Computed values

According to r2SCAN+rVV10, amorphous Zn75Si17Sn8 oxide (remark: a learned potential made the glass) has a vibrational entropy at 300 K of 2.56 k_B per atom and a zero-point energy of 68.9 meV/atom.

According to PET-OMat, harmonic, on a structure that the potential relaxed and DFT didn't, LaMnHfO5 in P31m has a ratio of the lowest phonon gap's upper edge to its lower (1 if there is no gap) by a learned potential of 1.03, a zero-point energy by a learned potential of 59.5 meV per atom and a vibrational entropy at 298 K by a learned potential of 171.2 J/(mol K).

At the r2SCAN level, Ca3ScIn4 in P4/mmm shows an energy above hull of 20 meV/atom, a cohesive energy of 3.04 eV/atom, a states at Fermi level of 0.44 per eV per atom, an unenhanced Sommerfeld coefficient of 8.24 mJ/(mol K²) and a density of 4.87 g/cm³.

According to r2SCAN, TaPdPt2 in Pmmn has an energy above hull of 0.0 meV/atom, a cohesive energy of 6.58 eV/atom, a states at Fermi level of 0.41 per eV per atom, an unenhanced Sommerfeld coefficient of 3.84 mJ/(mol K²), a density of 18.22 g/cm³ and a formation energy with spin-orbit coupling of -0.715 eV/atom.

According to PBEsol+DMFT, Ru2PtAl3 in P4/mmm (at 20 GPa) has an electronic heat capacity coefficient γ of 4.938 mJ/(mol K²).

At the r2SCAN level, Ca2ZrIr4Ge3 in P-4m2 shows an energy above hull of 25 meV/atom, a cohesive energy of 5.77 eV/atom, a states at Fermi level of 0.46 per eV per atom, an unenhanced Sommerfeld coefficient of 10.9 mJ/(mol K²), a density of 10.25 g/cm³ and a formation energy with spin-orbit coupling of -0.757 eV/atom.

According to r2SCAN, TiNb6Rh2 in C2/m has an energy above hull of 43 meV/atom, a cohesive energy of 6.31 eV/atom, a states at Fermi level of 0.61 per eV per atom, an unenhanced Sommerfeld coefficient of 12.96 mJ/(mol K²) and a density of 8.90 g/cm³.

At the PBEsol+DMFT level, CoCu2 in P-3m1 (+3% biaxial strain in the (0001) plane, other dimensions held) shows an electronic heat capacity coefficient γ of 34.35 mJ/(mol K²).